Simulation summary

- Na2Pd3O4 (Immm), -1% uniaxial strain along [001]: DFT-PBEsol energy relative to the unstrained cell 0.418 meV/atom, uniaxial stress, positive in tension -1.112 GPa
- monoclinic Ti2Ta2C3 (C2/m): DFT-r2SCAN elastic constant (C44) 149 GPa, elastic constant (C55) 136 GPa, elastic constant (C66) 127 GPa, elastic constant (C15) 41.2 GPa, elastic constant (C25) -5.8 GPa, elastic constant (C35) 45.3 GPa
- tetragonal MgRh4CuGa2 (P4/mmm): DFT-r2SCAN interband ε2 (0.5 eV) 52, interband ε2 (0.75 eV) 41, interband ε2 (1 eV) 23, interband ε2 (1.25 eV) 17, interband ε2 (1.5 eV) 16, interband ε2 (2 eV) 16
- hexagonal La2Ti3O9 (P63/m): DFT-r2SCAN distance to the next valence band 0.03 eV
- MgPb2SnS4 (P2/m), +2.4% uniaxial strain along [100]: HISS calculated band gap 0.2 eV
- orthorhombic NbW3 (Immm): DFT-r2SCAN calculated band gap 0.0 eV
- Sr2Pd2Ge (Fdd2), (100) surface, ending in half a plane of Ge over SrPd, SrPd, Ge and SrPd: DFT-r2SCAN surface energy 0.8 J/m2
- rhombohedral Rh3SnB (R-3m): DFT-r2SCAN field gradient Vzz (Rh) -6.44 ×10²¹ V/m², field gradient's asymmetry (Rh) 0.22, field gradient Vzz (Sn) 11.5 ×10²¹ V/m², field gradient's asymmetry (Sn) 0.00, field gradient Vzz (B) -0.57 ×10²¹ V/m², field gradient's asymmetry (B) 0.00